Calculated properties

Formula	Symmetry	Theory	Result
Rb2HgBr3Cl	Cm, #8	MACE-MPA-0 (machine-learned potential)	volume of the unit cell 529.9 Å³; number of atoms in the cell 14
Mg-Ag-Al-Ga compound Mg8Ag6AlGa	I4/mmm, #139	HISS	volume of the unit cell (32 atoms) 595.8 Å³
Ti2Ni3	C2/m	MACE-MPA-0 (machine-learned potential)	volume of the unit cell (Z = 2) 128.5 Å³; volume per atom 12.85 Å³
yttrium manganese antimonide (Y5Mn3Sb8)	R-3m, #166	PBEsol	volume of the unit cell (hexagonal axes) 1230 Å³; number of atoms in the cell 48
SrFe2Al9	P6/mmm	PBE	volume of the unit cell (12 atoms) 214.0 Å³; volume per atom 17.83 Å³
Fe-Pt compound Fe8Pt	I4/mmm, #139	r²SCAN	volume of the unit cell 220.3 Å³; number of formula units Z 2
CsH3Cu2S2O10	C2/m, #12	r²SCAN	volume of the unit cell (Z = 2) 451.8 Å³; volume per atom 12.55 Å³
scandium hafnium nitride (ScHfN)	P3m1, #156	r²SCAN	volume of the unit cell (Z = 1) 47.29 Å³
Ca-Au-In compound Ca3Au2In	P4/mmm, #123	r²SCAN	volume of the unit cell 150.3 Å³; number of atoms in the cell 6; volume per atom 25.05 Å³
Zr2PtGeSi	C2/m, #12	PET-OMat-S (machine-learned potential)	volume of the unit cell 353.8 Å³; number of formula units Z 4
cesium rubidium palladium chloride (CsRbPdCl4)	Pmmm, #47	PBEsol	volume of the unit cell (7 atoms) 236.9 Å³
strontium gold zinc arsenide (Sr3Au2Zn2As4)	P-3m1, #164	PBEsol	volume of the unit cell (Z = 1) 258.1 Å³
face-centered cubic Tc	-	r²SCAN	volume of the unit cell (4 atoms) 56.95 Å³
zirconium tungsten carbide (Zr5WC3)	P3m1, #156	r2SCAN+SOC	volume of the unit cell 147.4 Å³; number of atoms in the cell 9
aluminum tantalum niobium oxide (Al2TaNbO8)	Immm, #71	SevenNet-0 (machine-learned potential)	volume of the unit cell 255.2 Å³; number of formula units Z 2
La-Sc-Ga compound La3Sc2Ga4	C2/m, #12	r²SCAN	volume of the unit cell 469.3 Å³; number of atoms in the cell 18